First-principles data

Formula & Space group & Method & Remark & Result \\
\hline
BeCu2SiC2 & P-6m2 & rev-vdW-DF2 & - & volume of the unit cell (6 atoms) 63.55 Å³ \\
ZrMo2O8 & P-3m1 & HSE06+D3 & - & unit cell volume (Z = 1) 181.1 Å³ \\
VAl2MnS5 & P2/m & r²SCAN & - & cell volume V 356.8 Å³; number of atoms in the cell 18 \\
Ni10CrV & C2/m & r²SCAN & doubtful & cell volume V (24 atoms) 259.4 Å³ \\
InSb & - & GGA-PBE & - & volume of the unit cell 292.4 Å³; number of atoms in the cell 8 \\
MgSc2 & Cmcm & HSE & - & cell volume (Z = 4) 288.5 Å³ \\
Ba4SiBr4 & P-1 & PET-OMAD-S (machine-learned potential) & - & unit cell volume 381.5 Å³; number of formula units Z 1; volume per atom 42.39 Å³ \\
vacancy-ordered double perovskite TiK2Cl6 & Fm-3m & PET-MAD-S 1.6 (machine-learned potential) & - & volume of the conventional unit cell (36 atoms) 946.1 Å³ \\
BiAuLi2 & Cmcm & r2SCAN+rVV10 & - & volume of the conventional unit cell (Z = 4) 331.2 Å³ \\
Na2ThP2 & P-3m1 & MACE-MPA-0 (machine-learned potential) & - & cell volume 124.0 Å³; number of atoms in the cell 5 \\
cubic perovskite CaKH3 & - & r²SCAN & - & cell volume V 88.35 Å³; number of formula units Z 1; volume per atom 17.67 Å³ \\
PtCoFe2 & Amm2 & EAM (force field) & - & volume of the unit cell (Z = 6) 286.4 Å³ \\